## Ga2TeSe [P3m1, no. 156]
PET-MAD-S 1.6+D3(BJ) (machine-learned potential) results
unit cell volume: 217.7 Å³
number of formula units Z: 2
volume per atom: 27.21 Å³

## NiGe [C2/m]
DFT (r2SCAN) results
unit-cell volume (16 atoms): 212.2 Å³
volume per atom: 13.26 Å³

## intermetallic TaRuRhAl [I-4m2, no. 119]
DFT-PBEsol results
unit cell volume: 116.1 Å³
number of formula units Z: 2

## wurtzite GaSb [P63mc]
DFT-PBEsol results
unit-cell volume (4 atoms): 114.0 Å³

## intermetallic Co2NiGa4 [I4/mmm, no. 139]
DFT (r2SCAN) results
unit-cell volume: 183.0 Å³
number of formula units Z: 2

## Cs2Au2ZnHgTe4 [C222]
r2SCAN+D3(BJ)-ATM results
cell volume: 714.5 Å³
number of formula units Z: 2
volume per atom: 35.73 Å³

## Sn2CdSe2Te [P3m1, no. 156]
DFT-PBEsol results
unit cell volume: 159.2 Å³
number of atoms in the cell: 6
volume per atom: 26.53 Å³

## hafnium tin niobium oxide (Hf2SnNbO8) [Amm2, no. 38]
DFT-PBEsol results
unit cell volume (24 atoms): 267.2 Å³